crystal; symmetry; case; theory; me* [m0]
Al1 Cd1 Li1 Te3; Cm; -; r²SCAN; 0.22
Cd1 N2 Si1; I-42d; (001)-plane biaxial strain: -2.4%; GLLB-SC; 0.32
Cs1 Ge1 S2 Se1; P1; -; r²SCAN; 0.88
Rb2Li2TeSe; Imma; -; mBEEF; 0.31
Al4 As4 Se1 Zn1; R3m; -; r²SCAN; 0.37
Cs1 Sb1 Te2; R-3m; -; GGA-PBEsol; 0.14
Ba2 Be2 Hf1 O6; R-3m; -; r²SCAN; 1.40
Mg1 Se5 Sn4; I4/m; -; r²SCAN; 0.20
ZnGa2Te4; P-42m; -; r²SCAN+rVV10; 0.29
K2 O12 V1 W3; C2/m; -; r²SCAN+U; 1.70
Na2 O7 Pd3; P-1; -; r²SCAN; 2.80
C5H12BrNO; P21/m; -; r²SCAN+rVV10; 1.50
chalcopyrite AgGaS2; I-42d; -; r²SCAN; 0.18
Br1 F6 Rb1; R-3m; -; r²SCAN; 5.50
Pb1 Pd1 Ti1; F-43m; -; GGA-PBEsol; 0.85
ordered Mg0.5Zn0.5Te; Pna21; -; r²SCAN+rVV10; 0.17
Be1 Cd1 Hg4 Te8 Zn2; Cm; -; r²SCAN; 0.05
Cl4 Ga1; C2/m; -; r²SCAN+rVV10; 18.00
Au2 S3 Si1; Cmc21; -; r²SCAN; 0.51
As2 Li3 Y1; P-3m1; constrained to the Li3AcAs2 lattice; r²SCAN; 0.42
Au1 Br3 Rb4; Cmmm; -; r²SCAN+rVV10; 0.85
tetragonal ZrO2; -; -; rSCAN; 0.83
Rb1 Se3 Si1; P-1; -; r²SCAN+rVV10; 0.88
Cl1 F4 Fr1; C2/c; -; r²SCAN; 8.30